Computed values

Cr8 Hf2 Ta1 Ti1 in P-4m2, #115 / HSE / cell volume V 166.0 Å³ / number of atoms in the cell 12
F4 O2 Sr1 Tl2 in Ccce, #68 / GGA-PBE / unit-cell volume 556.2 Å³ / number of atoms in the cell 36
Hf4N2AsTe in P-6m2 / GGA-PBEsol / volume of the unit cell 125.8 Å³ / number of formula units Z 1
Bi2 S2 Se1 in R3m, #160 / HSE06+D3(BJ) / volume of the unit cell (hexagonal axes) 382.1 Å³ / number of formula units Z 3 / volume per atom 25.48 Å³